Simulation summary

r2SCAN+rVV10 gives Cu2CdI4 (P-42m) an ab-plane hole mass of 1.1 m_0 and a c-axis hole effective mass of 1.6 m_0.
r2SCAN+rVV10 gives La4RhTe2Se (P2/m) a spectral reflectance R(λ) at 450 nm of 34 %, a spectral reflectance R(λ) at 550 nm of 28 %, a spectral reflectance R(λ) at 633 nm of 29 % and a spectral reflectance R(λ) at 650 nm of 29 %.
r²SCAN predicts that Pt9CuSb2 (P4/mmm) has an electron occupation of the 5p subshell per antimony atom of 3.0 and an occupied Sb 5p band centre relative to EF of -5.92 eV.
HSE06 + SOC gives the In0.8125Al0.125Ga0.0625As/In0.625Al0.375As0.6875Sb0.3125 interface on a (001) In0.875Al0.125As substrate a conduction band discontinuity ΔEc (positive if higher in In0.625Al0.375As0.6875Sb0.3125) of 0.436 eV, a valence band discontinuity ΔEv (positive if higher in In0.8125Al0.125Ga0.0625As) of -0.204 eV, a calculated band gap of In0.8125Al0.125Ga0.0625As of 0.559 eV and a calculated band gap of In0.625Al0.375As0.6875Sb0.3125 of 0.791 eV.
r2SCAN+rVV10 gives BaAgAsSe3 (C2/m) an electron occupation of the 4p subshell per arsenic atom of 3.0, an electron occupation of the 4p subshell per selenium atom of 4.8 and a centroid of the occupied Se 4p PDOS (E_VBM = 0) of -2.58 eV.
r²SCAN predicts that Y4IrCu3 (Pmm2) has a mean net atomic charge of Y from Bader analysis of 1.56 e, a mean net atomic charge of Ir from Bader analysis of -2.16 e and a mean net atomic charge of Cu from Bader analysis of -1.35 e.
HSE06 predicts that Ti2Nb2C3 (R-3m) has a mean atomic volume of 12 A^3/atom.
r²SCAN predicts that Os2GaAl3 (Amm2) has a bulk modulus B0 of 206 GPa.
r²SCAN predicts that Cu2GaAlSe4 (I-4) (remark: signs depend on the cell's orientation) has a piezoelectric stress constant (e14) of -0.02 C/m2, a piezoelectric stress constant (e15) of 0.04 C/m2, a piezoelectric stress constant (e31) of 0.01 C/m2 and a piezoelectric stress constant (e36) of -0.01 C/m2.
PBEsol+SOC gives TaTiSi (P4/nbm) (2 + 2 superlattice) a mean atomic volume of 15 A^3/atom.
HSE06 predicts that La3BiO3 (C2/c) has a calculated VBM–CBM gap of 0.9 eV.
r2SCAN with HSE06's shift predicts that amorphous Ge49Se34Sb17 (remark: a learned potential made the glass) has an optical constant n at 1550 nm of 4.337.
r²SCAN gives KCa12Si4O18(SO4)2F (R-3m) a phonon cut-off frequency ν_max of 1170 cm^-1, a highest zone-center longitudinal optical phonon frequency of 1169 cm^-1, an average phonon wavenumber of 412 cm^-1, a Debye characteristic temperature from the first moment of the phonon spectrum of 790 K, a width of the largest phonon bandgap of 187 cm^-1 and a zero-point vibrational energy (ZPVE) of 76.6 meV/atom.
r2SCAN+rVV10 predicts that NaPb2LaS4 (I4/mmm) has an effective mass of electrons in the (001) plane of 0.15 m_0 and a me*[001] of 0.89 m_0.
r2SCAN with HSE06 band edges gives lanthanum replacing strontium (La_{Sr}) in Li4SrP2 (R-3m) (at the chemical potential limit most favorable to the defect) a ΔEf(q = +1) with the Fermi energy at the VBM of -1.17 eV and a ΔEf(q = 0) with the Fermi energy at the VBM of 0.46 eV.
r²SCAN predicts that MgWRh2 (P4/mmm) has a shortest W–Rh distance of 2.68 Å and a shortest Mg–Rh distance of 2.73 Å.
r2SCAN+rVV10 gives Tl2U3S8 (C2/m) a magnetic polarization J of 0.060 T and an electron spin polarisation at εF of 100 %.
r²SCAN gives YAgF4 (P4/mmm) an electron occupation of the 4d subshell per silver atom of 10, a centroid of the occupied Ag 4d PDOS (E_VBM = 0) of -0.46 eV, an electron occupation of the 4d subshell per yttrium atom of 0.9, a centroid of the occupied Y 4d PDOS (E_VBM = 0) of -4.73 eV, an electron occupation of the 2p subshell per fluorine atom of 5.6 and a centroid of the occupied F 2p PDOS (E_VBM = 0) of -3.93 eV.
r2SCAN+rVV10 gives Cs4NpS4 (I-42m) an E_above_hull of 72 meV/atom, a cohesive energy of 3.75 eV per atom, a ρ_calc of 4.20 g/cm^3 and an energy of formation including the spin-orbit interaction of -1.497 eV per atom.
As measured, Ce2Si2O7 (P21/c) has a density of 4.84 g/cm³ (type G (pseudo-orthorhombic, P21/n), powder, X-ray density). r2SCAN+U gives Ce2Si2O7 (P21/c) an E_above_hull of 6 meV/atom and a ρ_calc of 4.79 g/cm^3.
r2SCAN+rVV10 predicts that the PdSe2 (001) (Pbca)/CuBr (110) (F-43m) interface has an interface separation energy of 0.297 J/m2, a shortest interatomic distance across the interface of 2.36 Å and an interface dipole barrier of -0.312 eV.
GW (G₀W₀@r2SCAN) predicts that Ca2VO4 (Pbam) has a calculated Eg^dir of 2.43 eV, a calculated band gap including spin-orbit coupling of 2.31 eV, an absolute energy difference between the majority- and minority-spin VBMs of 1.91 eV, a magnitude of the conduction-band-edge exchange splitting of 0.58 eV, a quasi-particle pole strength at the valence band top of 0.70 and a quasiparticle renormalization factor Z at the CBM of 0.70.
r2SCAN + SOC predicts that Mg2VPt9 (P4/mmm) has a magnetocrystalline anisotropy constant of -0.27 MJ/m³ and a magnetic anisotropy ΔE of -0.31 meV per magnetic atom.
r²SCAN gives the (113) SrMg2UN4 surface (Fmm2) (remark: may be polar) a surface energy per unit area of 1.2 J/m2.
r2SCAN with HSE06 band edges gives Ge on N's site in BeGeN2 (I-42d) a ZPL for capture of a valence-band hole (initial charge state -1) of 2.99 eV, a relaxation energy for hole capture in charge state -1 of 0.59 eV, a mean phonon energy Eph for capture of a hole by the -1 charge state of 92 meV, a lower-bound estimate of the Huang–Rhys parameter S for hole trapping in charge state -1 of 6.3, a crossing-point barrier for nonradiative multiphonon hole capture by the center in charge state -1 of 2.46 eV and an emission peak energy for radiative hole capture in charge state -1 of 2.40 eV.
r²SCAN gives La6Ti3S14 (P3) an elastic constant C15 of 1.1 GPa.
r²SCAN predicts that Sc6SeO12 (R-3) (absolute temperature 600 K) has a phonon thermal conductivity of 3.6 W/m·K, a κL (isotopically pure) of 3.6 W/m·K, a lattice contribution to the thermal conductivity with 100 nm grains of 3.0 W/m·K, a lattice thermal diffusivity of 1.0 mm²/s, a CV/V of 3.48 MJ/(m³ K) and a heat-capacity-weighted anharmonic linewidth (% of frequency) of 4.4.
r2SCAN+rVV10 gives amorphous Ge40Se38Si22 (remark: a learned potential made the glass) a volumetric mass density of 4.216 g/cm^3, an elastic modulus of 44.6 GPa, a mean number of nearest neighbours of 3.25, a mean bond length ⟨d⟩ of 2.410 Å and a formation energy per atom (E_form) of -0.0852 eV per atom.
r²SCAN predicts that Ni3Rh7 (C2/m) has an average Bader volume of Ni of 10.4 Å^3 and an average Bader volume of Rh of 14.1 Å^3.
vdW-DF predicts that Al4BN4Sb (R3m) has an average DOS within approximately ±0.2 eV of the Fermi level of 0.099 states/eV per atom.
r²SCAN predicts that Mg6Zn5Sn (Immm) has a calculated band gap including spin-orbit coupling of 0.00 eV.
r2SCAN+rVV10 predicts that amorphous Si0.92B0.08O0.6N0.9 (remark: a learned potential made the glass) has an ion-clamped dielectric constant of 3.32 and a static relative permittivity of 6.43.